DFT results

DFT (PBEsol) gives WO2 in P2_1/c a unit cell volume of 119.1 Å³, a number of formula units Z of 4 and a volume per atom of 9.922 Å³.
r2SCAN meta-GGA predicts that LiAu2Sn in Fm-3m has a cell volume (Z = 4) of 289.4 Å³.
r2SCAN meta-GGA gives Sc4Co in P-1 a volume of the unit cell of 104.5 Å³ and a number of formula units Z of 1.
r2SCAN meta-GGA gives Sc2Ag2SnS6 in C2/m a volume of the unit cell of 469.6 Å³ and a number of atoms in the cell of 22.
r2SCAN meta-GGA predicts that Li10B14O25Br2 in F23 has a unit-cell volume of 1795 Å³ and a number of atoms in the cell of 204.
r2SCAN+D3(BJ) predicts that C24H16N2 in P2_1/c has a volume of the conventional unit cell of 765.8 Å³ and a number of formula units Z of 2.
PET-OMat-S+D3(BJ) (machine-learned potential) gives antifluorite Li2S a unit cell volume of 171.9 Å³, a number of atoms in the cell of 12 and a volume per atom of 14.32 Å³.
r2SCAN meta-GGA predicts that BaIr2BAs in I4mm has a unit cell volume (10 atoms) of 194.5 Å³ and a volume per atom of 19.45 Å³.
r2SCAN+U+rVV10 predicts that NiSnF6·6H2O in R-3 has a volume of the unit cell (hexagonal axes) of 787.8 Å³, a number of formula units Z of 3 and a volume per atom of 10.10 Å³.
DFT (PBEsol) gives Hf3SiO8 in Cmmm a conventional cell volume of 269.5 Å³, a number of atoms in the cell of 24 and a volume per atom of 11.23 Å³.
r2SCAN+rVV10 predicts that VS2 in P6_3mc has a cell volume V (12 atoms) of 211.3 Å³ and a volume per atom of 17.61 Å³.
SCAN+rVV10 gives Sr3CaO4 in Pm-3m a cell volume of 130.8 Å³ and a number of atoms in the cell of 8.